ScY₄Te₅ (I4/mmm) by r²SCAN+rVV10 (remark: metallic, and in good metals electrons carry most of the heat) => bulk over shear modulus 2.34, longitudinal sound speed 4.14 km/s, transverse sound speed 2.16 km/s, mean sound speed 2.42 km/s, Debye temperature 237 K, minimum lattice thermal conductivity 0.51 W/(m K)